1. lithium magnesium cadmium arsenide Li4Mg3CdAs4 (P-43m, no. 215): DFT (r2SCAN) cell volume V 237.4 Å³, number of formula units Z 1, volume per atom 19.78 Å³
2. ZnSnSb2 (I-42d): DFT (PBEsol) conventional cell volume (Z = 4) 496.5 Å³
3. GaS2 (P21): r2SCAN+rVV10 unit cell volume (Z = 4) 287.3 Å³
4. ZrGeSiN4 (Imma, no. 74): DFT (r2SCAN) volume of the unit cell (Z = 4) 300.4 Å³
5. YZr2Ni3Al3 intermetallic (Imm2, no. 44): DFT (PBE) cell volume V (Z = 4) 602.7 Å³
6. Ba12PtAu6 (R-3): r2SCAN+rVV10 unit cell volume (hexagonal axes, 57 atoms) 2408 Å³
7. W3MoS4O4 (Pm, no. 6): PET-OMAD-S+D3(BJ) (machine-learned potential) unit cell volume 164.5 Å³, number of atoms in the cell 12
8. Ga3AlPAs3 (Pmm2): GFN1-xTB (tight binding) unit cell volume (8 atoms) 184.5 Å³
9. LaB2C2 (P4/mbm): PET-OMat-S (machine-learned potential) cell volume (10 atoms) 115.6 Å³
10. IrCuAl (Pmmm): DFT (r2SCAN) conventional cell volume (Z = 3) 143.5 Å³, volume per atom 15.94 Å³
11. Cs2TeI4 (I4/mmm, no. 139): HISS cell volume V (Z = 2) 755.8 Å³, volume per atom 53.99 Å³
12. Hf2RuOs intermetallic (Fm-3m, no. 225): DFT (r2SCAN) unit-cell volume 271.5 Å³, number of formula units Z 4
13. MnFe2Ni9 (P4/mmm): MEAM (force field) unit cell volume 135.0 Å³, number of formula units Z 1, volume per atom 11.25 Å³
14. ClO2F (chloryl fluoride) (Cc, no. 9): DFT (r2SCAN) volume of the unit cell 269.4 Å³, number of atoms in the cell 16, volume per atom 16.84 Å³
15. Ba3PdAu3 intermetallic (Imm2, no. 44): DFT (r2SCAN) unit cell volume 433.3 Å³, number of atoms in the cell 14
16. Ti3AlN (Pm-3m): DFT (r2SCAN) cell volume V (Z = 1) 69.74 Å³